First-principles data

DFT-r2SCAN gives SrCa₂Rh₆P₆ (Immm) a D(E_F) of 0.56 per eV per atom.
r²SCAN+U gives Mn2NbV3O12 (Pm) an effective hole mass along a direction tilted 4° from the normal to the b–c plane of 0.86 mₑ, a m_h at 4° to [001] of 1.3 mₑ and a m*_h,b of 8.5 mₑ.
DFT-r2SCAN predicts that ScTi (Pmmn) has a ρ of 3.69 g cm⁻³.
DFT-r2SCAN gives Zr₃B₄N(011̄8) surface (R3̄m) a surface energy σ of 2.32 J m-2.
r²SCAN+rVV10 gives C₆H₆I₂N₂O (P1̄) an energy above the convex hull of 215 meV/atom, a cohesion energy of 4.62 eV/atom, a ρ of 2.83 g cm⁻³ and an energy of formation including the spin-orbit interaction of -0.173 eV/atom.
r²SCAN+rVV10 predicts that RbLa₂AuS₄ (Cmcm) has a size of the La NMR quadrupolar coupling C_Q of 15.8 MHz and a highest NQR transition frequency for La of 3.30 MHz.
r²SCAN+rVV10 predicts that LiTlZrSe3 (P21/m) has an electron DOS effective mass of 3.9 mₑ, an effective density of states for electrons at room temperature of 1.9e+20 per cm³, an energy distance from the lowest conduction band to the next of 0.16 eV, a hole eff. mass of 0.70 mₑ, a hole density-of-states effective mass of 0.77 mₑ and a valence-band effective DOS at room temperature of 1.7e+19 per cm³.
r²SCAN+rVV10 predicts that BiIn2SnTe4 (P2/m) has a mean interband ε″ (800–2500 nm) of 35.
DFT-r2SCAN predicts that YCuC (C2/m) has a reflectance at a wavelength of 450 nm of 44 %, a reflectance at a wavelength of 550 nm of 46 %, a reflectance at a wavelength of 633 nm of 49 % and a reflectance at a wavelength of 650 nm of 49 %.
r²SCAN with HSE06 band edges predicts that the point defect Al_Mg in Cu₂MgSiTeSe₃ (Cm) has a ZPL energy for hole capture by the 0 charge state of 1.51 eV, a lattice relaxation energy for hole capture by the 0 charge state of 0.19 eV, an average phonon energy ⟨ħω⟩ for hole trapping at a defect of charge 0 of 27 meV, a lower limit on the Huang–Rhys factor for hole capture by a center of charge 0 of 7.3, a classical barrier height E_b for nonradiative h⁺ capture at q = 0 of 2.22 eV and an E_em (radiative h⁺ capture, initial charge 0) of 1.31 eV.
r²SCAN+U predicts that NaNi(CO₃)₂ (R3̄) has an Im ε_inter at ħω = 0.5 eV of 13, an Im ε_inter at ħω = 0.75 eV of 2.8, an Im ε_inter at ħω = 1 eV of 1.4, an Im ε_inter at ħω = 1.25 eV of 1.6, an Im ε_inter at ħω = 1.5 eV of 1.3 and an Im ε_inter at ħω = 2 eV of 1.1.
DFT (LDA) gives MgAg₂GeSe₄ (I4̄) a m_e* of 0.06 mₑ.
DFT-r2SCAN predicts that Na₂Mg₂P₃O₉N (P2₁3) (evaluated at temperature T = 600 K) has a 3rd-order/2nd-order force ratio in percent for thermal displacements with classical statistics of 18, a percentage share of four-phonon interactions in the scattering of heat-conducting phonons of 28 and a percentage of κ_lat carried by phonon coherences of 56.
r²SCAN with HSE06 band edges predicts that the Nb₆C₅/c-BN (110) metal-semiconductor junction (remark: this method failed its lab check) has an n-type barrier height of 3.07 eV and a p-type barrier height of 2.71 eV.
DFT-r2SCAN gives Sm₂Ti₂O₇ (samarium dititanate) (Fd3̄m) an energy separation between the two highest valence bands of 0.00 eV.
r²SCAN+rVV10 gives Ba4S (Pm-3m) an average QTAIM charge of Ba of 0.46 e and an average QTAIM charge of S of -1.56 e.